At the r²SCAN level, CsNaPd₄P₄ (Pmc2₁, orthorhombic) shows a magnetic moment of 0.00 μB per formula unit.

According to r2SCAN+rVV10, BiPdO₂Cl (I4mm, tetragonal) has a total spin moment per formula unit of 0.00 μB.

According to r2SCAN+U, Li₂CoF₅ (C2/c, monoclinic) has a total magnetic moment of 0.00 μB/formula unit.

According to r2SCAN+rVV10, ScAl₂Te₄ (R-3m, rhombohedral) has a magnetic moment per formula unit of 0.09 μB.

At the r²SCAN level, OsBe₇Ge₈As₁₆ (P1, triclinic) shows a M_tot per f.u. of 0.00 Bohr magnetons.

At the MN15-L level, SrNiO3 (Pm-3m) (remark: doubtful) shows a total magnetic moment of 0.02 μB/formula unit.

At the r²SCAN level, ZrCrAl₆ (P4/mmm, tetragonal) shows a net magnetic moment of 2.45 μB/formula unit.

At the r²SCAN level, BaNiGeN (P4/nmm, tetragonal) shows a net moment per formula unit of 0.00 μB.

According to vdW-DF-cx, Rh₂Ni₃ (I4/mmm, tetragonal) has a net moment per formula unit of 1.1 μB.

According to r2SCAN+rVV10, K₅Sc₃Mo₂S₁₀ (C2/m, monoclinic) has a magnetic moment of 0.00 μB/formula unit.

According to r²SCAN, Ga2C (P21/m) has a total spin moment per formula unit of 0.00 μB.

At the r2SCAN+rVV10 level, PdCl₃ (C2/c, monoclinic) shows a magnetic moment of 1.0 μB per formula unit.